According to DFT (r2SCAN), the (113) surface of Mg2AuGa8 (P4/mmm) has an E_surf of 0.52 J/m².

At the DFT (LDA) level, W2ZrS5Se (Cm) shows a volume per atom of 18.6 Å³ per atom.

According to r2SCAN + spin-orbit coupling, hole-type charge carriers in NbAlO4 (C2/m) (remark: The holes are so heavy that they may hop rather than move in bands, which the calculation assumes) has a maximum PF/τ at room temperature of 5.2 ×10¹⁰ W/(m K² s), a maximum PF/τ at 600 K of 5.2 ×10¹⁰ W/(m K² s) and a maximum PF/τ at 900 K of 4.7 ×10¹⁰ W/(m K² s).

According to DFT (r2SCAN), Y3RuZn (Fmmm) has a closest Zn–Zn contact distance of 2.44 Å and a shortest Y–Ru bond length of 2.84 Å.

At the DFT (r2SCAN) level, GaRh2La (Pmmn) shows a principal component of the electric field gradient at the lanthanum site of 11.8 ×10²¹ V/m², an asymmetry parameter of the electric field gradient at La of 0.83, a La quadrupolar coupling magnitude of 58.7 MHz, a highest La NQR frequency of 11.7 MHz, a principal component of the electric field gradient at the rhodium site of -5.64 ×10²¹ V/m² and an asymmetry parameter of the electric field gradient at Rh of 0.85.

At the DFT (r2SCAN) level, GaZn2Sc3 (P-3m1) shows an unscreened Drude plasma frequency ħω_p of 3.66 eV, an unscreened plasma energy (minimum over polarisation directions) of 3.59 eV, a ħω of the lowest plasmon of 13.68 eV, a solar-weighted absorptance of an optically thick sample of 48 %, a daylight transmission at 10 nm thickness of 23 % and a spectral width of the indefinite-permittivity range of 0.00 eV.

According to DFT (r2SCAN), Ag4SeO4I2 (Pna2_1) has a m*_DOS (electrons) of 0.24 m0, an effective conduction band density of states (300 K) of 3e+18 cm^-3, an energy separation between the two lowest conduction bands of 1.45 eV, a mh* of 1.9 m0, a mh* (DOS) of 4.2 m0 and an effective valence band density of states (300 K) of 2.1e+20 cm^-3.

According to DFT (r2SCAN), Cs2Al2O9P2 (P-1) (at a temperature of 300 K) has a phonon frequency below which 90% of the heat is carried of 520 1/cm.

At the DFT (r2SCAN) level, a Bi_As center in Cu3As2O8 (P-1) (1/4 substitution) (remark: not the ground state; doubtful: two programs disagree under PBEsol) shows a M_tot per cell of 6 μ_B.

According to DFT (r2SCAN), CoBaN3 (C2/m) (at a temperature of 300 K) has a c-axis lattice thermal conductivity of a single 100 nm grain of 1.2 W m-1 K-1.

According to r2SCAN+U, HfFeNiO5 (Pmmn) has a mass density of 7.27 g/cc and an E_hull (compound itself excluded from the hull) of 201 meV per atom.

According to r2SCAN+D4, Cd3I2 (Fddd) has a volume per atom of 37.2 Å³ per atom.

At the r2SCAN+rVV10 level, Zn3CdO4 (P-43m) shows a magnetic moment per atom of 0.00 μB/atom.

According to DFT (r2SCAN), YbSiF7 (P2_1) has an E_above_hull of 0.0 meV per atom, a cohesion energy of 5.16 eV per atom, a mass density of 5.10 g/cc and a formation energy per atom including spin-orbit coupling of -3.742 eV per atom.

According to r2SCAN+D3(BJ), n-butane (C4H10) (-1.2% (001) biaxial strain) (remark: doubtful) has a directional harmonic mean hole mass ⟨1/mh*⟩⁻¹ of 3.227 m0.

At the DFT (r2SCAN) level, ZnAu4Sr (C2/m) shows an unscreened Drude plasma frequency ħω_p of 4.38 eV, an unscreened plasma energy (minimum over polarisation directions) of 4.13 eV, a plasmonic FOM (−Re ε/Im ε) at 633 nm of 0.97, a solar-weighted absorptance of an optically thick sample of 29 %, a daylight transmission at 10 nm thickness of 33 % and a spectral width of the indefinite-permittivity range of 0.00 eV.